First-principles data

ThCoSi$_{3}$ [I4mm, tetragonal] was studied in DFT (r2SCAN), where its Th 6d partial density of states at the Fermi level per eV per Th atom equals 0.30, its Th 5f partial density of states at the Fermi level per eV per Th atom equals 0.24, its Co 3d partial density of states at the Fermi level per eV per Co atom equals 0.35 and its Si 3p partial density of states at the Fermi level per eV per Si atom equals 0.15.
SrLa$_{3}$Au$_{2}$ [Pmc2$_{1}$, orthorhombic] was studied in DFT (r2SCAN), where its Sr 4d partial density of states at the Fermi level per eV per Sr atom equals 0.86, its La 5d partial density of states at the Fermi level per eV per La atom equals 1.27, its La 4f partial density of states at the Fermi level per eV per La atom equals 0.15 and its Au 5d partial density of states at the Fermi level per eV per Au atom equals 0.079.
Within DFT (r2SCAN), Zr$_{2}$Ti$_{5}$Co$_{2}$Rh [P4/mbm, tetragonal] is found to have a Zr 4d partial density of states at the Fermi level per eV per Zr atom of 1.07, a Ti 3d partial density of states at the Fermi level per eV per Ti atom of 0.88, a Co 3d partial density of states at the Fermi level per eV per Co atom of 0.37 and a Rh 4d partial density of states at the Fermi level per eV per Rh atom of 0.26.
Hf$_{4}$Rh$_{5}$Ir [C2/m, monoclinic] was studied in DFT (r2SCAN), where its Hf 5d partial density of states at the Fermi level per eV per Hf atom equals 0.27, its Rh 4d partial density of states at the Fermi level per eV per Rh atom equals 0.30 and its Ir 5d partial density of states at the Fermi level per eV per Ir atom equals 0.30.
Within DFT (r2SCAN), Ti6SiAs2 [P-62m] is found to have a Ti 3d partial density of states at the Fermi level per eV per Ti atom of 0.43, a Si 3p partial density of states at the Fermi level per eV per Si atom of 0.031, an As 4s partial density of states at the Fermi level per eV per As atom of 0.002 and an As 4p partial density of states at the Fermi level per eV per As atom of 0.032.
Mg$_{2}$Zn$_{3}$Ga [Cm, monoclinic] was studied in DFT (r2SCAN), where its Zn 3d partial density of states at the Fermi level per eV per Zn atom equals 0.007, its Ga 4s partial density of states at the Fermi level per eV per Ga atom equals 0.040 and its Ga 4p partial density of states at the Fermi level per eV per Ga atom equals 0.42.
MnFeCoGe [F$\bar{4}$3m, cubic] was studied in DFT (r2SCAN), where its Mn 3d partial density of states at the Fermi level per eV per Mn atom equals 1.29, its Fe 3d partial density of states at the Fermi level per eV per Fe atom equals 0.64, its Co 3d partial density of states at the Fermi level per eV per Co atom equals 0.97, its Ge 4s partial density of states at the Fermi level per eV per Ge atom equals 0.038 and its Ge 4p partial density of states at the Fermi level per eV per Ge atom equals 0.23.
Hf$_{3}$AlCN [P$\bar{3}$m1, trigonal] was studied in DFT (r2SCAN), where its Hf 5d partial density of states at the Fermi level per eV per Hf atom equals 0.53, its Al 3p partial density of states at the Fermi level per eV per Al atom equals 0.14, its C 2p partial density of states at the Fermi level per eV per C atom equals 0.047 and its N 2p partial density of states at the Fermi level per eV per N atom equals 0.090.
Sc3Zr2Si3 [P63/mcm] was studied in DFT (r2SCAN), where its Sc 3d partial density of states at the Fermi level per eV per Sc atom equals 0.99, its Zr 4d partial density of states at the Fermi level per eV per Zr atom equals 1.42 and its Si 3p partial density of states at the Fermi level per eV per Si atom equals 0.15.
ZrZnAl$_{2}$ [P4/mmm, tetragonal] was studied in DFT (r2SCAN), where its Zr 4d partial density of states at the Fermi level per eV per Zr atom equals 0.53, its Zn 3d partial density of states at the Fermi level per eV per Zn atom equals 0.010 and its Al 3p partial density of states at the Fermi level per eV per Al atom equals 0.13.
Within DFT (r2SCAN), Ti$_{5}$Mn$_{4}$Ir [P4/mmm, tetragonal] is found to have a Ti 3d partial density of states at the Fermi level per eV per Ti atom of 0.43, a Mn 3d partial density of states at the Fermi level per eV per Mn atom of 0.84 and an Ir 5d partial density of states at the Fermi level per eV per Ir atom of 0.13.
Within DFT (r2SCAN), Au$_{3}$GaSn [P2$_{1}$/m, monoclinic] is found to have an Au 5d partial density of states at the Fermi level per eV per Au atom of 0.10, a Ga 4s partial density of states at the Fermi level per eV per Ga atom of 0.13, a Ga 4p partial density of states at the Fermi level per eV per Ga atom of 0.36, a Sn 5s partial density of states at the Fermi level per eV per Sn atom of 0.097 and a Sn 5p partial density of states at the Fermi level per eV per Sn atom of 0.47.
Within DFT (r2SCAN), ScMgNiPt [F$\bar{4}$3m, cubic] is found to have a Sc 3d partial density of states at the Fermi level per eV per Sc atom of 0.71, a Ni 3d partial density of states at the Fermi level per eV per Ni atom of 0.55 and a Pt 5d partial density of states at the Fermi level per eV per Pt atom of 0.24.
monoclinic Sc4IrBi [No. 11] was studied in DFT (r2SCAN), where its Sc 3d partial density of states at the Fermi level per eV per Sc atom equals 0.86, its Ir 5d partial density of states at the Fermi level per eV per Ir atom equals 0.22, its Bi 6s partial density of states at the Fermi level per eV per Bi atom equals 0.020 and its Bi 6p partial density of states at the Fermi level per eV per Bi atom equals 0.11.
SrCu$_{9}$Si$_{4}$ [I4/mcm, tetragonal] was studied in DFT (r2SCAN), where its Sr 4d partial density of states at the Fermi level per eV per Sr atom equals 0.29, its Cu 3d partial density of states at the Fermi level per eV per Cu atom equals 0.054 and its Si 3p partial density of states at the Fermi level per eV per Si atom equals 0.20.
Sc$_{2}$Fe$_{3}$Si [R$\bar{3}$m, rhombohedral] was studied in DFT (r2SCAN), where its Sc 3d partial density of states at the Fermi level per eV per Sc atom equals 0.45, its Fe 3d partial density of states at the Fermi level per eV per Fe atom equals 0.49 and its Si 3p partial density of states at the Fermi level per eV per Si atom equals 0.15.